compound, space group, method, absorption of a small sphere in water (400 to 700 nm) [μm²/μm³], absorption of a small sphere in water (700 to 1350 nm) [μm²/μm³]
Ni3PdO, Pm-3m, r2SCAN, 15, 5.8